DFT results

r2SCAN+D3(BJ) gives Cu2F12Mg (P-4m2) (P = 0.5 GPa) a change in cell volume of -1.533 %.